When PtAuWV in Pmmm is calculated with hybrid DFT (HSE06), the unit cell volume (4 atoms) is 59.98 Å³ and the volume per atom is 15.00 Å³.
When Sr2Mg2Au2Si3Ge in C2 is calculated with HSE03, the conventional cell volume is 416.9 Å³, the number of formula units Z is 2 and the volume per atom is 20.85 Å³.
We ran MACE-MPA-0 (machine-learned potential) on FeAgOS in R3m (remark: doubtful: it relaxed to a cell whose proportions differ from the given one's by over 8%) and found that its conventional cell volume (hexagonal axes) is 174.2 Å³ and its number of atoms in the cell is 12.
We ran r2SCAN+rVV10 on GaLi$_{3}$P$_{2}$ in Cmce and found that its unit cell volume (Z = 8) is 780.0 Å³.
When SnSiO$_{4}$ in P2$_{1}$ is calculated with DFT (r2SCAN), the volume of the unit cell is 214.2 Å³, the number of atoms in the cell is 12 and the volume per atom is 17.85 Å³.
We ran r2SCAN+U on CuNiSe$_{2}$O$_{6}$ in P2$_{1}$/c and found that its unit-cell volume (Z = 2) is 224.8 Å³.
When NiSrSi$_{3}$ in I4mm is calculated with DFT (r2SCAN), the volume of the unit cell is 170.2 Å³ and the number of atoms in the cell is 10.
When layered lithium niobite is calculated with DFT (LDA), the unit cell volume is 73.11 Å³, the number of atoms in the cell is 8 and the volume per atom is 9.139 Å³.
When Zn$_{2}$HgCdSe$_{2}$S$_{2}$ in Pm is calculated with DFT-PBEsol, the volume of the conventional unit cell (8 atoms) is 188.7 Å³.
We ran DFT (r2SCAN) on Fe$_{5}$LaAs$_{3}$ in P2$_{1}$/m and found that its cell volume (Z = 2) is 289.8 Å³ and its volume per atom is 16.10 Å³.
When WN2 in Fd-3m is calculated with hybrid DFT (HSE06), the volume of the conventional unit cell is 609.6 Å³ and the number of formula units Z is 8.
When B$_{2}$PAs in Pmc2$_{1}$ is calculated with PBEsol+D3(BJ), the volume of the unit cell (Z = 2) is 98.20 Å³.
When Cd$_{3}$LiNaO$_{4}$ in Cm is calculated with DFT (r2SCAN), the volume of the conventional unit cell (Z = 2) is 252.6 Å³ and the volume per atom is 14.03 Å³.
We ran DFT-PBEsol on CrMo$_{4}$V$_{8}$ in C2/m and found that its volume of the conventional unit cell is 350.2 Å³ and its number of atoms in the cell is 26.
When Nb3Se in Pm-3n is calculated with PET-OMAD-S (machine-learned potential), the conventional cell volume (8 atoms) is 133.0 Å³.
We ran DFT-PBEsol on Na7O2(PO4) in P213 and found that its cell volume V is 749.8 Å³ and its number of formula units Z is 4.
When GaIn$_{4}$Sb$_{5}$ in Imm2 is calculated with DFT (LDA), the volume of the unit cell (20 atoms) is 649.8 Å³.
When GaAl$_{3}$As$_{2}$Bi$_{2}$ in P3m1 is calculated with MS-B86bl, the volume of the unit cell is 222.1 Å³ and the number of formula units Z is 1.
When chalcopyrite silver indium disulfide is calculated with DFT (r2SCAN), the unit cell volume is 394.2 Å³, the number of atoms in the cell is 16 and the volume per atom is 24.64 Å³.
When ZnRuLa in P$\bar{6}$m2 is calculated with DFT (LDA), the unit cell volume (Z = 1) is 61.19 Å³.
When Ti$_{2}$CN in P4/mmm is calculated with DFT (r2SCAN), the unit-cell volume (Z = 1) is 39.12 Å³.
When Zn6STe5 in P3m1 is calculated with DFT (r2SCAN), the unit cell volume is 324.4 Å³, the number of formula units Z is 1 and the volume per atom is 27.03 Å³.
We ran DFT (r2SCAN) on Er$_{5}$S$_{7}$ in C2/m and found that its volume of the unit cell is 529.2 Å³ and its number of atoms in the cell is 24.
When Fe$_{3}$SmSr$_{2}$O$_{8}$ in P4/mmm is calculated with PBE+U, the volume of the conventional unit cell is 182.8 Å³ and the number of formula units Z is 1.